Simulation summary

DFT-r2SCAN gives HfTa3C4 in Pm-3m a one-dimensional rms displacement of Hf atoms at 298 K of 0.045 Å, a one-dimensional rms displacement of Ta atoms at 298 K of 0.054 Å and a one-dimensional rms displacement of C atoms at 298 K of 0.057 Å.
r²SCAN+rVV10 gives tetradymite (Bi2Te2S) in R-3m, No. 166 a one-dimensional rms displacement of Bi atoms at 298 K of 0.117 Å, a one-dimensional rms displacement of Te atoms at 298 K of 0.110 Å and a one-dimensional rms displacement of S atoms at 298 K of 0.113 Å.
DFT-r2SCAN gives ZnAlAsS in R3m, No. 160 a one-dimensional rms displacement of Zn atoms at 298 K of 0.107 Å, a one-dimensional rms displacement of Al atoms at 298 K of 0.090 Å, a one-dimensional rms displacement of As atoms at 298 K of 0.086 Å and a one-dimensional rms displacement of S atoms at 298 K of 0.089 Å.
DFT-r2SCAN gives Ba2Mn2As2O in C2/m, No. 12 a one-dimensional rms displacement of Ba atoms at 298 K of 0.101 Å, a one-dimensional rms displacement of Mn atoms at 298 K of 0.091 Å, a one-dimensional rms displacement of As atoms at 298 K of 0.091 Å and a one-dimensional rms displacement of O atoms at 298 K of 0.110 Å.
DFT-r2SCAN gives LaAlSe2 (lanthanum aluminum selenide) in Pm, No. 6 a one-dimensional rms displacement of La atoms at 298 K of 0.080 Å, a one-dimensional rms displacement of Al atoms at 298 K of 0.103 Å and a one-dimensional rms displacement of Se atoms at 298 K of 0.090 Å.
r²SCAN+U predicts that CrSbO4 in Cmmm, No. 65 has a one-dimensional rms displacement of Cr atoms at 298 K of 0.052 Å, a one-dimensional rms displacement of Sb atoms at 298 K of 0.049 Å and a one-dimensional rms displacement of O atoms at 298 K of 0.069 Å.
DFT-r2SCAN predicts that InSi23 (indium silicide) in Pm-3n, No. 223 has a one-dimensional rms displacement of In atoms at 298 K of 0.133 Å and a one-dimensional rms displacement of Si atoms at 298 K of 0.079 Å.
r²SCAN+U gives Ba3CoRu2O9 (barium cobalt ruthenium oxide) in Cmcm, No. 63 a one-dimensional rms displacement of Ba atoms at 298 K of 0.084 Å, a one-dimensional rms displacement of Co atoms at 298 K of 0.070 Å, a one-dimensional rms displacement of Ru atoms at 298 K of 0.061 Å and a one-dimensional rms displacement of O atoms at 298 K of 0.090 Å.
DFT-r2SCAN gives KNdW2O8 (potassium neodymium tungsten oxide) in C2/m, No. 12 a one-dimensional rms displacement of K atoms at 298 K of 0.119 Å, a one-dimensional rms displacement of Nd atoms at 298 K of 0.071 Å, a one-dimensional rms displacement of W atoms at 298 K of 0.066 Å and a one-dimensional rms displacement of O atoms at 298 K of 0.091 Å.
DFT-r2SCAN predicts that BaSr2O3 (barium strontium oxide) in Immm, No. 71 has a one-dimensional rms displacement of Ba atoms at 298 K of 0.087 Å, a one-dimensional rms displacement of Sr atoms at 298 K of 0.084 Å and a one-dimensional rms displacement of O atoms at 298 K of 0.099 Å.
DFT-r2SCAN gives La2MnO2Se2 in Cmc21, No. 36 a one-dimensional rms displacement of La atoms at 298 K of 0.081 Å, a one-dimensional rms displacement of Mn atoms at 298 K of 0.124 Å, a one-dimensional rms displacement of O atoms at 298 K of 0.087 Å and a one-dimensional rms displacement of Se atoms at 298 K of 0.100 Å.
DFT-r2SCAN gives SrAlSiN3 in P21, No. 4 a one-dimensional rms displacement of Sr atoms at 298 K of 0.076 Å, a one-dimensional rms displacement of Al atoms at 298 K of 0.057 Å, a one-dimensional rms displacement of Si atoms at 298 K of 0.053 Å and a one-dimensional rms displacement of N atoms at 298 K of 0.069 Å.
DFT-r2SCAN gives Cu2MgF6 (copper magnesium fluoride) in Pnnm, No. 58 a one-dimensional rms displacement of Cu atoms at 298 K of 0.091 Å, a one-dimensional rms displacement of Mg atoms at 298 K of 0.093 Å and a one-dimensional rms displacement of F atoms at 298 K of 0.108 Å.
DFT-r2SCAN gives stannite-type Cu2CdSnS4 a one-dimensional rms displacement of Cu atoms at 298 K of 0.134 Å, a one-dimensional rms displacement of Cd atoms at 298 K of 0.121 Å, a one-dimensional rms displacement of Sn atoms at 298 K of 0.095 Å and a one-dimensional rms displacement of S atoms at 298 K of 0.102 Å.
DFT-r2SCAN predicts that SrGaTaO5 (strontium gallium tantalum oxide) in C2/c, No. 15 has a one-dimensional rms displacement of Sr atoms at 298 K of 0.101 Å, a one-dimensional rms displacement of Ga atoms at 298 K of 0.069 Å, a one-dimensional rms displacement of Ta atoms at 298 K of 0.064 Å and a one-dimensional rms displacement of O atoms at 298 K of 0.089 Å.
r²SCAN+rVV10 predicts that BaSrTeSe in R3m, No. 160 has a one-dimensional rms displacement of Ba atoms at 298 K of 0.106 Å, a one-dimensional rms displacement of Sr atoms at 298 K of 0.107 Å, a one-dimensional rms displacement of Te atoms at 298 K of 0.105 Å and a one-dimensional rms displacement of Se atoms at 298 K of 0.106 Å.